First-principles data

crystal & space group & theory & result \\
\hline
K$_{2}$Li$_{2}$P$_{2}$O$_{7}$ & C2/c & r²SCAN & nearest neighbours (P–O) 1.51 Å; nearest neighbours (Li–O) 1.93 Å; nearest neighbours (K–O) 2.62 Å \\
Cu$_{3}$Au$_{4}$ & C2/m & r²SCAN & nearest neighbours (Cu–Cu) 2.62 Å; nearest neighbours (Cu–Au) 2.64 Å; nearest neighbours (Au–Au) 2.67 Å \\
C$_{7}$H$_{16}$ClN$_{3}$SSn & P$\bar{1}$ & r2SCAN+rVV10 & nearest neighbours (N–H) 1.01 Å; nearest neighbours (H–C) 1.09 Å; nearest neighbours (N–C) 1.29 Å; nearest neighbours (C–S) 1.77 Å; nearest neighbours (Sn–C) 2.13 Å; nearest neighbours (Sn–Cl) 2.56 Å \\
Y$_{6}$C$_{3}$SeS$_{2}$ & C2/m & r²SCAN & nearest neighbours (Y–C) 2.50 Å; nearest neighbours (Y–S) 2.83 Å; nearest neighbours (Y–Se) 2.88 Å \\
K$_{2}$CuAuBr$_{6}$ & I4/mmm & r2SCAN+rVV10 & nearest neighbours (Cu–Br) 2.33 Å; nearest neighbours (Au–Br) 2.50 Å; nearest neighbours (K–Br) 3.71 Å \\
K$_{3}$CeAc$_{2}$Se$_{6}$ & C2/m & r2SCAN+rVV10 & nearest neighbours (Ce–Se) 3.01 Å; nearest neighbours (Ac–Se) 3.11 Å; nearest neighbours (K–Se) 3.32 Å \\
Cs$_{4}$La$_{3}$AcTe$_{8}$ & R$\bar{3}$m & r2SCAN+rVV10 & nearest neighbours (La–Te) 3.25 Å; nearest neighbours (Ac–Te) 3.32 Å; nearest neighbours (Cs–Te) 3.78 Å \\
VAtO$_{5}$ & Cc & r2SCAN+rVV10 & nearest neighbours (V–O) 1.59 Å; nearest neighbours (At–O) 1.86 Å \\